DFT results

Q: What does DFT (PBEsol) give for ordered Ta<sub>0.5</sub>Nb<sub>0.5</sub>N (P-6, No. 174)?
A: The conventional cell volume is 134.9 Å³ and the number of atoms in the cell is 12.

Task: estimate the DFT (PBEsol) result for AgCu<sub>2</sub>Bi (F-43m, No. 216).
Answer: conventional cell volume (16 atoms) 276.5 Å³